Computed values

At the hybrid DFT (HSE06) level, Cl₄KU in C2/c, #15 shows a calculated VBM–CBM gap of 0.85 eV.

At the DFT (PBEsol) level, NiIn2Te4 in C2 shows a calculated VBM–CBM gap of 0.00 eV.

At the hybrid DFT (HSE06) level, O₁₂SbSc₆ in R3̄, #148 shows a calculated VBM–CBM gap of 0.00 eV.

According to hybrid DFT (HSE06), CoLaO₆Tc in P312, #149 has a calculated VBM–CBM gap of 1.74 eV.

At the HSEsol level, MnP-type molybdenum monoarsenide shows a calculated VBM–CBM gap of 0.00 eV.

At the DD-RSH-CAM level, Bi₃Br₄SbTe₄ in Cm, #8 shows a calculated VBM–CBM gap of 1.75 eV.

At the hybrid DFT (HSE06) level, PaU2PuAs4 in P2/m shows a calculated VBM–CBM gap of 0.00 eV.

At the hybrid DFT (HSE06) level, C₂₀H₁₅FN₂O₂ in P1̄, #2 shows a calculated VBM–CBM gap of 3.65 eV.

At the hybrid DFT (HSE06) level, Te₄V in P4/mcc, #124 shows a calculated VBM–CBM gap of 0.24 eV.

In the lab, YCuO2 (phase not stated) shows an optical gap of 3.5 eV. At the hybrid DFT (HSE06) level, YCuO2 in P4/mmm shows a calculated VBM–CBM gap of 0.00 eV.

According to HSE12, Ag₈Ni in I4/mmm, #139 ((001) in-plane biaxial strain of +3%, no out-of-plane cell relaxation) has a calculated VBM–CBM gap of 0.00 eV.

At the RS-DDH+SOC level, H₆LuRh in R3̄m, #166 shows a calculated VBM–CBM gap of 1.56 eV.